Calculated properties

Crystal	Space group	Theory	Result
B2 NiGa	-	GGA-PBEsol	unit cell volume (Z = 1) 23.78 Å³
BaSiBi	P1	r²SCAN	unit cell volume (Z = 8) 887.5 Å³; volume per atom 36.98 Å³
Sn3Te5Se	R3	LDA	unit cell volume (hexagonal axes) 777.4 Å³; number of atoms in the cell 27
GdNiO3	Pnma	MACE-MPA-0 (machine-learned potential)	unit cell volume (20 atoms) 225.7 Å³; volume per atom 11.28 Å³
In2GaBAl4N8	Cm	GGA-PBEsol	unit cell volume (32 atoms) 354.8 Å³
FrFeF$_{3}$	C222$_{1}$	r2SCAN+U	unit cell volume 700.4 Å³; number of formula units Z 8; volume per atom 17.51 Å³
C$_{16}$H$_{12}$N$_{8}$Se$_{2}$	P$\bar{1}$	rVV10	unit cell volume (Z = 1) 400.1 Å³; volume per atom 10.53 Å³
Cs$_{3}$Er(PO$_{4}$)$_{2}$	P$\bar{3}$m1	r²SCAN	unit cell volume (Z = 1) 244.7 Å³; volume per atom 17.48 Å³
Rb2Sc6Se6S3	P-31m	r²SCAN	unit cell volume 859.9 Å³; number of atoms in the cell 34
La$_{2}$FeCrO$_{6}$	P2$_{1}$/c	r2SCAN+U	unit cell volume 240.2 Å³; number of formula units Z 2
InCd3	Pm-3m	GGA-PBE	unit cell volume 95.25 Å³; number of formula units Z 1; volume per atom 23.81 Å³
perovskite YVO$_{3}$	Pnma	r²SCAN	unit cell volume 224.4 Å³; number of atoms in the cell 20; volume per atom 11.22 Å³